Computed values

Compound; Space group; System; Method; Surface electron affinity χ [eV]
Ba2Sb2O7; Imma; (110) surface, ending in half a plane of O over O and 2 O, from the bulk band edges; DFT (r2SCAN); 4.21
BaLa2MnS5; I4/mcm; (102) surface, ending in La over S, from the bulk band edges; hybrid DFT (HSE06); 3.07
BeSiSb2; I-42d, No. 122; (001) surface, terminated by half a plane of BeSi, with 2 Sb beneath, from the bulk band edges; r2SCAN+rVV10; 4.11
6H-Ta2Ba4O9; P6_3/m, No. 176; (0001) surface, terminated by half a plane of Ba, with 3 O beneath, from the bulk band edges; hybrid DFT (HSE06); -1.33
ordered Mg0.5Hg0.5Se; R3m, No. 160; (01-18) surface, MgHgSe2-terminated, with MgHgSe2 beneath, from the bulk band edges; hybrid DFT (HSE06); 5.01
Hg2ZnTe3; P3m1; (11-20) surface, 6.7 Å film; DFT (PBEsol); 3.98
Ca2Sr2SbAsO; I4mm, No. 107; (100) surface, Ca2Sr2SbAsO-terminated, with Ca2Sr2SbAsO beneath, from the bulk band edges; hybrid DFT (HSE06); 2.20
MoSeS; P-3m1, No. 164; (0001) surface, Se-terminated, with Mo beneath, from the bulk band edges; hybrid DFT (HSE06); 3.76
hexagonal BiNa3; P6_3/mmc, No. 194; (10-10) surface, terminated by half a plane of Na, with Na2Bi beneath, from the bulk band edges; r2SCAN+rVV10; 2.61
NbFeSr2O6; Fm-3m, No. 225; (110) surface, terminated by half a plane of O, with Sr2FeNbO2 beneath, from the bulk band edges; hybrid DFT (HSE06); 3.84
Ba3NF3; P2_1/m, No. 11; (001) surface, F-terminated, with Ba beneath, from the bulk band edges; DFT (r2SCAN); 0.31
C14H20CuN4O12Zn; P-1, No. 2; (10-2) surface, terminated by half a plane of H4O2, with HO beneath, from the bulk band edges; hybrid DFT (HSE06); 3.44
Nb2Sr3O8; R-3m, No. 166; (0001) surface, Sr-terminated, with 3 O beneath, from the bulk band edges; hybrid DFT (HSE06); -0.63
Al2Sr3O6; I4/mmm, No. 139; (001) surface, O-terminated, with Sr beneath, from the bulk band edges; hybrid DFT (HSE06); 0.77
NbTaO5; P2_1/c, No. 14; (30-2) surface, terminated by half a plane of O, with half a plane of O and NbO beneath, from the bulk band edges; DFT (r2SCAN); 5.19
RuBaO4F; P-1, No. 2; (001) surface, O-terminated, with F beneath, from the bulk band edges; DFT (r2SCAN); 5.45